Calculated properties

With optB88-vdW, we obtain for LaIn [Imma, #74] a volume of the unit cell (8 atoms) of 247.1 Å³.

Calculations on L10 MnPd [P4/mmm] with r²SCAN yield a volume of the unit cell of 29.46 Å³ and a number of formula units Z of 1.

With SevenNet-0 (machine-learned potential), we obtain for Sn₄Si₃Ge₃ [Cm, #8] a volume of the unit cell of 543.0 Å³ and a number of atoms in the cell of 20.

With r²SCAN, we obtain for BaHg₂Bi [Fm3̄m, #225] a volume of the unit cell (16 atoms) of 501.4 Å³.

With GGA-PBEsol, we obtain for CsKRbIrH₆ [F4̄3m, #216] a volume of the unit cell (40 atoms) of 649.0 Å³.

With GGA-PBEsol, we obtain for Sr₂Ag₂In [C2/c, #15] a volume of the unit cell of 545.5 Å³ and a number of formula units Z of 4.

With r²SCAN, we obtain for BAsS₃ [P2₁3, #198] a volume of the unit cell (Z = 4) of 614.8 Å³.

With r²SCAN, we obtain for CmCuPO [P4/nmm, #129] a volume of the unit cell of 126.7 Å³ and a number of atoms in the cell of 8.